r2SCAN+rVV10 gives Ca2GaSbSe5 (Cmc21) a formation energy of -1.27 eV/atom.

r2SCAN gives Ba2GaSi3 (Fmmm) a states at the Fermi level of 0.45 per eV per atom.

r2SCAN+rVV10 gives melt-quenched amorphous (SiO2)0.739(BaO)0.174(Al2O3)0.054(P2O5)0.033 (remark: a learned potential made the glass) a density of 2.96 g/cm³.

r2SCAN predicts that CuGdOSe (P4/nmm, #129) has a gap slope with pressure of 57.2 meV/GPa, a calculated gap slope with log volume of -4.98 eV, a calculated least direct gap slope with log volume of -4.98 eV, a log moment slope with log volume of 0.01 and a hydrostatic bulk modulus of 86.9 GPa.

r2SCAN gives N3Pr3Se2Si (R-3, #148) an electron mass (in the ab plane) of 2.2 m_e and an electron mass (along c) of 4.0 m_e.

PBEsol gives Zn4S3Se (R3m) a lowest optical phonon at the zone centre (negative if imaginary) of 48.16 cm⁻¹, a mean lattice thermal conductivity at 300 K of 18.11 W/(m K), a lattice thermal conductivity across the c axis at 300 K of 19.60 W/(m K) and a mean lattice thermal conductivity at 300 K with a single isotope of each element of 19.10 W/(m K).

r2SCAN gives AlTi9Zn2 (P4/mmm, #123) an electrons per atom (filled shells, Ti 3d) of 3.0, a band centre from the Fermi level (filled shells, Ti 3d) of -1.16 eV, an electrons per atom (filled shells, Zn 3d) of 9.9, a band centre from the Fermi level (filled shells, Zn 3d) of -6.97 eV, an electrons per atom (filled shells, Al 3p) of 2.7 and a band centre from the Fermi level (filled shells, Al 3p) of -2.40 eV.

r2SCAN+U shifted to the HSE06 gap gives Ca3Mo2O7 (Cc, #9) a refractive index at long wavelengths of 2.28, an electronic permittivity of 5.21, a refractive index at 589 nm of 2.62, a birefringence at long wavelengths of 0.221, a birefringence at 589 nm of 0.913 and an onset of direct absorption at 1 per μm of 1.84 eV.